DFT results

Within DFT-PBEsol, La$_2$Se$_3$ (lanthanum sesquiselenide) in P2$_1$/m is found to have a unit-cell volume of 315.3 Å³, a number of formula units Z of 2 and a volume per atom of 31.53 Å³.
Ge$_3$Si$_3$N$_8$ in Cc was studied in DFT-PBEsol, where its unit cell volume equals 642.6 Å³, its number of atoms in the cell equals 56 and its volume per atom equals 11.48 Å³.
Within r2SCAN+rVV10, HfS$_2$ (hafnium disulphide) in P6$_3$/mmc is found to have a unit cell volume of 133.9 Å³, a number of atoms in the cell of 6 and a volume per atom of 22.32 Å³.
Within DFT (LDA), SnLa$_2$MgO$_6$ in R$\bar{3}$ is found to have a conventional cell volume (hexagonal axes) of 374.2 Å³ and a number of formula units Z of 3.
AlGa$_6$La in P4/mmm was studied in DFT-r2SCAN, where its cell volume V (8 atoms) equals 159.8 Å³.
MoWSe$_4$ in C2/m was studied in MACE-MPA-0+D3(BJ) (machine-learned potential), where its volume of the conventional unit cell equals 494.7 Å³ and its number of formula units Z equals 4.
Within r2SCAN+rVV10, C4H5ErN2O7S in P21/c is found to have a conventional cell volume of 796.8 Å³ and a number of atoms in the cell of 80.
Within DFT-PBEsol, Al2GaSb2As in I4mm is found to have a cell volume of 259.3 Å³, a number of formula units Z of 2 and a volume per atom of 21.61 Å³.
ScSH in P$\bar{6}$m2 was studied in DFT-HSE06, where its conventional cell volume equals 37.00 Å³ and its number of atoms in the cell equals 3.
Within DFT-r2SCAN, GaIn$_5$Sb$_5$As in P3m1 is found to have a unit cell volume of 396.8 Å³ and a number of formula units Z of 1.
Within DFT-r2SCAN, TaNbIr2 in P4/mmm is found to have a conventional cell volume of 63.36 Å³, a number of atoms in the cell of 4 and a volume per atom of 15.84 Å³.
Within DFT-PBEsol, cubic calcium difluoride is found to have a volume of the conventional unit cell of 159.8 Å³ and a number of formula units Z of 4.
Ga$_2$YLaO$_6$ in P4/mmm was studied in DFT-PBEsol, where its unit cell volume equals 112.2 Å³, its number of atoms in the cell equals 10 and its volume per atom equals 11.22 Å³.
CoAgCuCa$_2$O$_2$S$_2$ in I$\bar{4}$m2 was studied in PET-OMat-S (machine-learned potential), where its unit-cell volume equals 278.1 Å³ and its number of formula units Z equals 2.
La5Sb3As in P63/mcm was studied in DFT-r2SCAN, where its volume of the unit cell equals 565.7 Å³ and its number of formula units Z equals 2.
CaTiF$_6$ (calcium fluorotitanate) in C2/m was studied in r2SCAN+rVV10, where its unit-cell volume (16 atoms) equals 277.2 Å³.